Calculated properties

Q: What does HSE06+D3(BJ) give for C8H6N2O2Se4 in P-1?
A: The volume of the unit cell is 286.8 Å³ and the number of formula units Z is 1.

Task: estimate the PBE result for Cu1 Sc1 Te2 in P3m1.
Answer: volume of the unit cell (4 atoms) 105.5 Å³ and volume per atom 26.38 Å³